Computed values

| Formula | Symmetry | Theory | Remark | Net magnetic moment [μB/formula unit] |
|---|---|---|---|---|
| CsF6Re | R-3m, no. 166 | LDA+U | - | 2.0 |
| C9Mo5Sc4 | C2/m, no. 12 | r2SCAN | - | 0.00 |
| Cs2Ge5La3Se7Y3 | P1, no. 1 | r2SCAN | - | 0.00 |
| CoFeMnNi | I-4m2, no. 119 | HSEsol | another spin order may be lower | 9.03 |
| Ni2Se3 | Pmmn, no. 59 | r2SCAN+rVV10 | - | 0.00 |
| Fe64RhSi63 | Pm-3m, no. 221 | r2SCAN | - | 0.00 |
| Mn4Pt2CuAg | C222 | AM05 | - | 0.22 |
| Co2NaO4Sb | P4/nmm, no. 129 | r2SCAN | - | 0.00 |
| BaIr5P2V | P4/mmm, no. 123 | PBE | - | 0.00 |
| FrEuO2 | P63/mmc | r2SCAN | - | 6.0 |
| Pd3Ru3Ta2 | Pmmm, no. 47 | r2SCAN | - | 0.00 |
| BeCo3Gd2 | R-3m, no. 166 | r2SCAN | - | 10.96 |
| GeMn3Nb2 | R-3m, no. 166 | HISS | other calculations of this phase find no net moment | 12.07 |
| Ba2NaSb | Fm-3m, no. 225 | r2SCAN+rVV10 | - | 0.00 |
| B16BeMn3 | P2/m, no. 10 | r2SCAN | the magnetic order is undecided | 0.00 |
| F4FeLi2 | P-1, no. 2 | r2SCAN | the magnetic order is undecided | 2.40 |
| Cl4Cu3Te4 | Cmce, no. 64 | r2SCAN+rVV10 | - | 0.00 |
| CdMgNi4O8 | F-43m, no. 216 | LDA | another spin order may be lower | 3.42 |
| LiTiO2 | Pmmn | r2SCAN | - | 0.00 |
| BaLa3SbTe3 | P63mc, no. 186 | r2SCAN+rVV10 | the magnetic order is undecided | 0.29 |
| Ba7O48PbW16 | C2/m, no. 12 | PBEsol | - | 0.00 |
| BiInS2 | Cmcm, no. 63 | r2SCAN | - | 0.00 |
| Hf2O6Zr | Pmn21, no. 31 | r2SCAN | - | 0.00 |
| CaCuGa | C2/m, no. 12 | r2SCAN | - | 0.00 |